{"formula": "C3S2BrCl3", "sg": "P21/m, monoclinic", "xc": "r2SCAN+D4", "cell volume V [Å³]": 441.4, "number of atoms in the cell": 18}
{"formula": "Sc2FeCo3", "sg": "R-3m", "xc": "DFT-PBEsol", "cell volume (hexagonal axes) [Å³]": 234.8, "number of atoms in the cell": 18}
{"formula": "TiSiC2", "sg": "P3m1, trigonal", "xc": "DFT-PBEsol", "unit cell volume [Å³]": 186.0, "number of formula units Z": 4}
{"formula": "strontium gallium tantalate", "sg": "I4/m, tetragonal", "xc": "SevenNet-0 (machine-learned potential)", "unit cell volume [Å³]": 253.2, "number of atoms in the cell": 20}
{"formula": "LaCm3O4Cl4", "sg": "Amm2, orthorhombic", "xc": "DFT (r2SCAN)", "unit cell volume [Å³]": 443.5, "number of atoms in the cell": 24}
{"formula": "Sr6P3N", "sg": "R-3c, rhombohedral", "xc": "DFT (r2SCAN)", "unit cell volume (hexagonal axes, Z = 6) [Å³]": 1804}
{"formula": "indium gallium nitride In2GaN3", "sg": "Imm2, orthorhombic", "xc": "DFT-PBEsol", "unit cell volume [Å³]": 168.1, "number of atoms in the cell": 12}
{"formula": "B1 caesium fluoride", "xc": "DFT-PBE", "volume of the unit cell [Å³]": 228.2, "number of atoms in the cell": 8}
{"formula": "CaBi2S4", "sg": "R-3m", "xc": "r2SCAN+rVV10+SOC", "unit cell volume (hexagonal axes) [Å³]": 531.8, "number of formula units Z": 3}
{"formula": "gallium monosulfide", "sg": "R-3m, rhombohedral", "xc": "PBE+D3(BJ)", "unit cell volume (hexagonal axes) [Å³]": 261.4, "number of formula units Z": 6}
{"formula": "Ba2SH2", "sg": "P-3m1, trigonal", "xc": "WC", "cell volume [Å³]": 123.8, "number of atoms in the cell": 5}
{"formula": "intermetallic Ta4NbW", "sg": "P4/mmm, tetragonal", "xc": "DFT-PBEsol", "cell volume [Å³]": 103.6, "number of atoms in the cell": 6, "volume per atom [Å³]": 17.27}